First-principles data

triclinic C6H10CuN2O6S (P-1) / r2SCAN+rVV10 / conduction-band density-of-states effective mass 11 m₀ / effective density of states at the conduction band edge at 300 K 9e+20 cm⁻³ / separation between the lowest conduction band and the next one of the same spin 2.45 eV / mdh* 21 m₀ / effective DOS Nv (T = 300 K) 2.4e+21 cm⁻³ / VB1–VB2 splitting in the spin channel of the VBM 0.35 eV
monoclinic AuUP2O8 (C2/m) / r2SCAN+U / conduction-band density-of-states effective mass 7.3 m₀ / effective density of states at the conduction band edge at 300 K 5e+20 cm⁻³ / separation between the lowest conduction band and the next one of the same spin 0.05 eV / hole effective mass 29 m₀ / mdh* 19 m₀ / effective DOS Nv (T = 300 K) 2.1e+21 cm⁻³
trigonal Pd3P2S8 (P-3m1) / r2SCAN+rVV10 / conduction-band density-of-states effective mass 2.2 m₀ / effective density of states at the conduction band edge at 300 K 8.1e+19 cm⁻³ / spacing of the two lowest CBs 0.20 eV / hole effective mass 1.8 m₀ / mdh* 3.3 m₀ / effective DOS Nv (T = 300 K) 1.5e+20 cm⁻³
monoclinic AcYRb2O4 (P2/m) / r2SCAN / conduction-band density-of-states effective mass 0.72 m₀ / effective density of states at the conduction band edge at 300 K 1.5e+19 cm⁻³ / spacing of the two lowest CBs 0.33 eV / hole effective mass 1.2 m₀ / mdh* 1.3 m₀ / effective DOS Nv (T = 300 K) 3.8e+19 cm⁻³
K3In3SnBr8 (R-3m) / r2SCAN+rVV10 / conduction-band density-of-states effective mass 0.55 m₀ / effective density of states at the conduction band edge at 300 K 1e+19 cm⁻³ / spacing of the two lowest CBs 0.60 eV / hole effective mass 3.2 m₀ / mdh* 8.0 m₀ / effective DOS Nv (T = 300 K) 5.6e+20 cm⁻³
monoclinic Dy4B6O15 (C2/c) / r2SCAN / conduction-band density-of-states effective mass 2.9 m₀ / effective density of states at the conduction band edge at 300 K 1.2e+20 cm⁻³ / spacing of the two lowest CBs 0.00 eV / hole effective mass 6.5 m₀ / mdh* 5.5 m₀ / effective DOS Nv (T = 300 K) 3.2e+20 cm⁻³
triclinic C5H8O3S (P-1) / r2SCAN+rVV10 / conduction-band density-of-states effective mass 7.5 m₀ / effective density of states at the conduction band edge at 300 K 5.1e+20 cm⁻³ / spacing of the two lowest CBs 0.02 eV / hole effective mass 10 m₀ / mdh* 11 m₀ / effective DOS Nv (T = 300 K) 9.3e+20 cm⁻³
triclinic Y5Lu11O24 (P1) / r2SCAN / conduction-band density-of-states effective mass 0.48 m₀ / effective density of states at the conduction band edge at 300 K 8.3e+18 cm⁻³ / spacing of the two lowest CBs 0.75 eV / hole effective mass 4.8 m₀ / mdh* 6.4 m₀ / effective DOS Nv (T = 300 K) 4.1e+20 cm⁻³
La4Hf3O12 (P-1) / r2SCAN / conduction-band density-of-states effective mass 1.2 m₀ / effective density of states at the conduction band edge at 300 K 3.4e+19 cm⁻³ / spacing of the two lowest CBs 0.22 eV / hole effective mass 4.9 m₀ / mdh* 8.3 m₀ / effective DOS Nv (T = 300 K) 6e+20 cm⁻³
monoclinic BiSrO2F (P2_1/m) / r2SCAN / conduction-band density-of-states effective mass 2.6 m₀ / effective density of states at the conduction band edge at 300 K 1.1e+20 cm⁻³ / spacing of the two lowest CBs 0.11 eV / hole effective mass 1.4 m₀ / mdh* 1.7 m₀ / effective DOS Nv (T = 300 K) 5.5e+19 cm⁻³
Fr2HgF5 (P4/mmm) / r2SCAN / conduction-band density-of-states effective mass 22 m₀ / effective density of states at the conduction band edge at 300 K 2.6e+21 cm⁻³ / separation between the lowest conduction band and the next one of the same spin 3.38 eV / hole effective mass 1.4 m₀ / mdh* 5.7 m₀ / effective DOS Nv (T = 300 K) 3.4e+20 cm⁻³
monoclinic V2HfNa3Se6 (C2/m) / r2SCAN / conduction-band density-of-states effective mass 17 m₀ / effective density of states at the conduction band edge at 300 K 1.7e+21 cm⁻³ / separation between the lowest conduction band and the next one of the same spin 0.97 eV / hole effective mass 2.7 m₀ / mdh* 4.0 m₀ / effective DOS Nv (T = 300 K) 2e+20 cm⁻³